Computed values

Formula, Symmetry, System, Functional, "Single-grain lattice thermal conductivity κl (a axis, 100 nm grain) [W m-1 K-1]", "Single-grain lattice thermal conductivity κl (b axis, 100 nm grain) [W m-1 K-1]", κL ∥ c (within one 100 nm grain) [W m-1 K-1]
monoclinic ordered SrSe₀.₂S₀.₈, C2/m, 600 K, r2SCAN+rVV10, 2.5, 2.9, 2.5
monoclinic ZrVO₄, C2/m, 600 K, r2SCAN+U, 2.7, 3.2, 2.4
trigonal Rb₃V₅O₁₄, P31m, 300 K, r²SCAN, 1.3, 1.3, 0.43
orthorhombic Mg₁₄NiMnO₁₆, Pmmm, 600 K, r2SCAN+U, 8.4, 8.2, 7.4